Computed values

* FeB-type HfSi, start: PBEsol: G0W0 from PBEsol lifetime of electrons at 2 eV by G0W0 from PBEsol 11.8 fs, inelastic mean free path of electrons at 2 eV by G0W0 from PBEsol 5.8 nm, lifetime of holes at 2 eV by G0W0 from PBEsol 11.0 fs, inelastic mean free path of holes at 2 eV by G0W0 from PBEsol 3.3 nm, inelastic mean free path of electrons at 5 eV by G0W0 from PBEsol 0.8 nm